| formula | space group | system | method | result |
|---|---|---|---|---|
| Ag7Ga6Te13 (silver gallium telluride) | #5 | - | r²SCAN | volume 31 Å³ per atom |
| HfTiSnS6 (hafnium titanium tin sulfide) | #148 | uniaxial strain ε = +0.75% along [11-20] | HSE06+D3 | mean transverse strain -0.167 % |
| Ba4CuAuAs2 (barium copper gold arsenide) | #123 | m/n superlattice, m = 1, n = 1 | r²SCAN | hole mass (harmonic mean over directions) 0.210 m_e |
| YPtGe2 (yttrium platinum germanide) | #71 | - | r²SCAN | interband ε2 (3 eV) 15; interband ε2 (5 eV) 9.6 |
| Rb5KCl6 (rubidium potassium chloride) | #12 | - | r²SCAN+rVV10 shifted to the HSE06 gap | refractive index at long wavelengths 1.54; electronic permittivity 2.38; refractive index at 589 nm 1.56; birefringence at long wavelengths 0.000; birefringence at 589 nm 0.000; Abbe number 51 |
| WMoCrC3 (tungsten molybdenum chromium carbide) | #174 | - | HSE06 | volume 10 Å³ per atom |
| intermetallic Pt2NiSn | #123 | - | r²SCAN | net magnetic moment 0.0 μB per atom |
| Sm2Zr2O7 (samarium zirconium oxide) | #227 | - | r²SCAN | vibrational free energy (50 K) 59 meV/atom; vibrational free energy (100 K) 57 meV/atom; vibrational free energy (200 K) 46 meV/atom; vibrational free energy (298 K) 26 meV/atom; vibrational free energy (600 K) -70 meV/atom; vibrational free energy (1000 K) -254 meV/atom |